First-principles data

With r²SCAN, we obtain for Sc3FeC4 (Immm) a cell volume V of 179.8 Å³ and a number of formula units Z of 2. Calculations on KAgSc2V4O14 (Pc) with HSE06 yield a cell volume V of 726.9 Å³, a number of formula units Z of 2 and a volume per atom of 16.52 Å³. With LDA, we obtain for Zn3HgSn8 (Pm-3m) a cell volume V of 295.8 Å³ and a number of formula units Z of 1. With LDA, we obtain for Mg2HfO4 (C2/m) a cell volume V of 174.4 Å³ and a number of formula units Z of 2. Calculations on CdNiSnO4 (Imma) with r²SCAN yield a cell volume V of 351.1 Å³ and a number of formula units Z of 4. Calculations on CsIrCl6 (R-3m) with r2SCAN+rVV10 yield a cell volume V (hexagonal axes, 24 atoms) of 691.2 Å³. Calculations on Hf3ZrO (Pm-3m) with vdW-DF-C09 yield a cell volume V of 89.34 Å³ and a number of atoms in the cell of 5. Calculations on orthorhombic NaTaO3 (Pnma) with PET-OMAD-S+D3(BJ) (machine-learned potential) yield a cell volume V of 230.2 Å³ and a number of formula units Z of 4. Calculations on Sn2CdO3 (P21/m) with vdW-DF3-opt1 yield a cell volume V (12 atoms) of 203.7 Å³ and a volume per atom of 16.98 Å³. Calculations on MgAu5Zn2 (I4/mmm) with PET-MAD-S 1.6 (machine-learned potential) yield a cell volume V of 265.9 Å³ and a number of atoms in the cell of 16. Calculations on Sc2IrPd (P4/mmm) with HSE06 yield a cell volume V (Z = 1) of 68.83 Å³ and a volume per atom of 17.21 Å³. With r2SCAN+D4, we obtain for BiPtTe5Br3 (Cc) a cell volume V of 1281 Å³ and a number of atoms in the cell of 40. With MACE-MPA-0 (machine-learned potential), we obtain for Ga4P2NAs (Pm) a cell volume V (8 atoms) of 151.5 Å³. Calculations on Ba2InGaO5 (Ima2) with PBEsol yield a cell volume V of 558.6 Å³ and a number of formula units Z of 4. With r2SCAN+rVV10, we obtain for AgMgF3 (R-3c) a cell volume V (hexagonal axes) of 352.2 Å³ and a number of atoms in the cell of 30. With WC, we obtain for ScVGe2 (Pmn21) a cell volume V (8 atoms) of 131.3 Å³ and a volume per atom of 16.41 Å³. Calculations on cubic perovskite BaZrO3 with HSE06 yield a cell volume V (5 atoms) of 73.65 Å³. With PBEsol, we obtain for ordered In0.5Ga0.5Sb (P3m1) a cell volume V of 126.2 Å³ and a number of atoms in the cell of 4. Calculations on Nb6WZn (I4/mmm) with PET-OMat-S (machine-learned potential) yield a cell volume V (Z = 2) of 282.3 Å³ and a volume per atom of 17.64 Å³. Calculations on Rb3Y2H8 (I4/mmm) with PBE yield a cell volume V of 456.6 Å³ and a number of formula units Z of 2. Calculations on zinc-blende GaSb (F-43m) with r2SCAN+rVV10 yield a cell volume V of 227.4 Å³ and a number of atoms in the cell of 8. With PBEsol, we obtain for Sn2Ge4Se3Te3 (Cm) a cell volume V (Z = 2) of 618.0 Å³. With r2SCAN+rVV10, we obtain for Sr4Sn2Se9 (Pbam) a cell volume V of 1664 Å³ and a number of formula units Z of 4. Calculations on RbCrSe2 (R3m) with HSE06 yield a cell volume V (hexagonal axes) of 298.6 Å³ and a number of formula units Z of 3. Calculations on Co4B2H (I-42m) with r²SCAN yield a cell volume V (Z = 2) of 107.7 Å³. Calculations on KBa(BH4)2 (R-3m) with r2SCAN+rVV10 yield a cell volume V (hexagonal axes) of 411.5 Å³, a number of formula units Z of 3 and a volume per atom of 11.43 Å³. With MACE-MPA-0 (machine-learned potential), we obtain for Ga2Cu (Fm-3m) a cell volume V (12 atoms) of 200.7 Å³. Calculations on SrMgAuAg (R3m) with LDA yield a cell volume V (hexagonal axes, Z = 3) of 284.1 Å³ and a volume per atom of 23.67 Å³. With LDA, we obtain for Rb2B2SeS5 (P21) a cell volume V of 443.1 Å³ and a number of atoms in the cell of 20. With LDA, we obtain for KLaO2 (R-3m) a cell volume V (hexagonal axes, 12 atoms) of 210.7 Å³. With PBE, we obtain for zinc blende CdTe a cell volume V (Z = 4) of 291.4 Å³. With HSE06, we obtain for ZnMn2SnO6 (R3) a cell volume V (hexagonal axes, 30 atoms) of 325.5 Å³.